First-principles data

Formula; Space group; Method; Result
Ba4Mn2O7; Cmce; HSE06 hybrid DFT; sizes of the largest moments within atomic spheres (Mn) 3.23 μB
SrY2IrO6; P2_1/c; HSE06 hybrid DFT; sizes of the largest moments within atomic spheres (Ir) 0.52 μB
CsTlIrF6; P312; HSE06 hybrid DFT; sizes of the largest moments within atomic spheres (Ir) 0.55 μB
ZrNb3S6; P6_322; HSE06 hybrid DFT; sizes of the largest moments within atomic spheres (Zr) 0.47 μB
Ba2AgF8; Immm; HSE06 hybrid DFT; sizes of the largest moments within atomic spheres (F) 0.48 μB
Ba2CaYCo8O14; P1; HSE06 hybrid DFT; "sizes of the largest moments within atomic spheres (Co) 2.86 μB; sizes of the largest moments within atomic spheres (O) 0.19 μB"
C7H8ClCuN3O2; P-1; HSE06 hybrid DFT; sizes of the largest moments within atomic spheres (Cu) 0.71 μB
FeUO4; Pca2_1; HSE06 hybrid DFT; sizes of the largest moments within atomic spheres (Fe) 3.42 μB
AcAl2CrO6; C2/c; HSE06 hybrid DFT; sizes of the largest moments within atomic spheres (Cr) 2.49 μB